Within r²SCAN, α-Ta5Si3 (space group I4/mcm) (at 600 K) (remark: metallic, and in good metals electrons carry most of the heat; by r2SCAN, their part is 9.9 W/(m K) at 300 K; the lattice part leaves out scattering by electrons, so may be too high) is found to have a lattice thermal conductivity of 5.9 W/(m K), an isotopically pure lattice thermal conductivity of 6.0 W/(m K), a lattice thermal conductivity in 100 nm grains of 4.0 W/(m K), a lattice thermal diffusivity of 2.3 mm²/s, an isochoric heat capacity of 2.55 MJ/(m³ K) and a heat capacity weighted anharmonic linewidth percent of frequency of 1.5.

Within r2SCAN+rVV10 with HSE06 band edges, F-43m SiGe(110) deposited on Fd-3m Si(110) (remark: not checked against measurements) is found to have a valence offset (film less substrate) of 0.49 eV and a conduction offset (film less substrate) of 0.38 eV. In the lab, the interface of Si with Si0.5Ge0.5 shows a valence band offset of 240 meV (Si0.5Ge0.5's edge is the higher, film, strained, on Si0.75Ge0.25 buffer, error 60 meV, in situ x-ray photoemission) and a conduction band offset of 0.165 eV (Si0.5Ge0.5's edge is the higher, film, strained superlattice, on Si0.75Ge0.25 buffer, thermally activated vertical transport).

Within r²SCAN, tetragonal Y3AsP2 (space group I4/mmm) is found to have a states at the Fermi level per eV per atom of its element (Y 4d) of 0.074, a states at the Fermi level per eV per atom of its element (As 4s) of 0.00, a states at the Fermi level per eV per atom of its element (As 4p) of 0.087 and a states at the Fermi level per eV per atom of its element (P 3p) of 0.066.

Within r²SCAN, Sc4NiZn (space group F-43m) is found to have an electrons outside the atoms per formula unit of 0.43.

tetragonal BiMnO4 (space group I41md) was studied in r2SCAN+U, where its log moment slope with log volume equals 0.18 and its hydrostatic bulk modulus equals 143 GPa.

Within r2SCAN+SOC, conduction electrons in monoclinic BaNiN3 (space group C2/m) (remark: The undoped crystal's own electrons and holes change the coefficient by 10 μV/K or more up to 10¹⁹ per cm³ at 600 K and up to 10²⁰ at 900 K, and the second set's often at heavier doping and lower temperature too. Those values hang on the gap, and on giving electrons and holes the same relaxation time. r2SCAN usually makes a gap too narrow. HSE06 gives these bands a gap of 1.66 eV; The electrons are so heavy that they may hop rather than move in bands, which the calculation assumes) is found to have a Seebeck coefficient at 900 K (doping 1e+18 per cm³) of -59 μV/K, a Seebeck coefficient at 900 K (doping 1e+19 per cm³) of -84 μV/K, a Seebeck coefficient at 900 K (doping 1e+20 per cm³) of -242 μV/K and a Seebeck coefficient at 900 K (doping 1e+21 per cm³) of -177 μV/K.

cubic Cs2Sr2(CO3)3 (space group I213) was studied in r²SCAN, where its field gradient Vzz (Cs) equals -5.99 ×10²¹ V/m², its field gradient's asymmetry (Cs) equals 0.00, its quadrupole coupling size (Cs) equals 0.497 MHz, its highest NQR line (Cs) equals 0.107 MHz, its field gradient Vzz (Sr) equals 5.54 ×10²¹ V/m² and its field gradient's asymmetry (Sr) equals 0.00.

Within r²SCAN, monoclinic Na2GdIO6 (space group P21/c) is found to have a mean Bader basin volume (Na) of 8.4 Å³, a mean Bader basin volume (Gd) of 14.5 Å³, a mean Bader basin volume (I) of 8.2 Å³ and a mean Bader basin volume (O) of 14.8 Å³.

monoclinic CaCuScSe3 (space group P21/m) was studied in r2SCAN+SOC (remark: The undoped crystal's own electrons and holes change the coefficient by 10 μV/K or more up to 10¹⁸ per cm³ at 600 K and up to 10¹⁹ at 900 K, and the second set's often at heavier doping and lower temperature too. Those values, of which some even have their sign reversed, hang on the gap, and on giving electrons and holes the same relaxation time. r2SCAN usually makes a gap too narrow. HSE06 gives these bands a gap of 1.21 eV), where its undoped carriers of each sign (300 K) equals 6.5e+14 per cm³, its undoped carriers of each sign (600 K) equals 4.6e+17 per cm³ and its undoped carriers of each sign (900 K) equals 5.1e+18 per cm³.

Within r2SCAN+rVV10, tetragonal AgCuZnGeTe4 (space group I-4) is found to have a mean linear thermal expansion at 300 K in the full quasi-harmonic approximation by r2SCAN of 9.3 10⁻⁶/K, a share of the positive part of the expansion at 300 K that modes with a negative Grüneisen parameter cancel, by r2SCAN of 18 %, a lowest thermal expansion in any direction at 300 K by r2SCAN of 4.3 10⁻⁶/K and a highest thermal expansion in any direction at 300 K by r2SCAN of 11.1 10⁻⁶/K.

Within r2SCAN with HSE06 band edges, Al_Ti in monoclinic LiTiF5 (space group C2/c) (remark: further charges may be stable) is found to have a zero phonon line (electron capture at charge 0) of 2.93 eV, a relaxation energy (electron capture at charge 0) of 2.22 eV, a mean phonon energy (electron capture at charge 0) of 64 meV, a lower bound on the Huang Rhys factor (electron capture at charge 0) of 34.7 and a classical barrier to nonradiative capture (electron capture at charge 0) of 0.06 eV.

tetragonal Y2Pd5Ge2 (space group P4/mmm) was studied in r²SCAN, where its interband ε2 (3 eV) equals 9.7 and its interband ε2 (5 eV) equals 7.0.